DFT results

compound	space group	theory	distance between the nearest oxygen and hydrogen atoms [Å]	distance between the nearest nitrogen and hydrogen atoms [Å]	distance between the nearest carbon and hydrogen atoms [Å]	distance between the nearest carbon and nitrogen atoms [Å]	C–C nearest-neighbor distance [Å]	distance between the nearest molybdenum and oxygen atoms [Å]
C₁₆H₂₀CuMo₆N₆O₂₂	P1̄	r2SCAN+rVV10	0.97	1.02	1.08	1.34	1.37	1.70